Simulation summary

[HSE06] BeCu2SiSe4 in I-42m: calculated band gap = 1.7 eV
[r²SCAN+rVV10 with HSE06 band edges] antiperovskite Na3OCl(100) with a cubic TiN(100) overlayer (remark: this method failed a lab check: a barrier's change between two metals on one substrate): electron barrier = -0.151 eV, hole barrier = 3.81 eV
[r²SCAN+rVV10] Am4OBr6 in P63mc: field gradient Vzz (O) = 0.64 ×10²¹ V/m², field gradient's asymmetry (O) = 0.00, quadrupole coupling size (O) = 0.395 MHz, highest NQR line (O) = 0.119 MHz
[r²SCAN+rVV10] 1L-ZrSe2 on a Pd(110) electrode: unrelaxed work of separation = 1.59 J/m², spacing = 2.00 Å, work function of the contact = 4.82 eV
[r²SCAN] FeRu6Al5 in Immm: plasma frequency = 3.07 eV, rms Fermi velocity = 2.85 ×10⁵ m/s, resistivity times mean free path = 16.4 ×10⁻¹⁶ Ω m², lowest plasma frequency = 2.83 eV, highest plasma frequency = 3.30 eV, resistivity times mean free path along best axis = 15.1 ×10⁻¹⁶ Ω m²
[PET-OMAD-S+D3(BJ) (machine-learned potential)] I2Cl in P1, triclinic: volume = 34 Å³/atom
[r²SCAN] PbF2(110) surface in Fm-3m, cubic, terminated by PbF2 over PbF2: outer atoms move out from slab middle (Pb) = -0.10 Å, outer atoms move out from slab middle (F) = -0.16 Å
[r²SCAN] NaGdAs2O7 in C2: energy above hull = 27 meV/atom, cohesive energy = 4.91 eV/atom, density = 4.52 g/cm³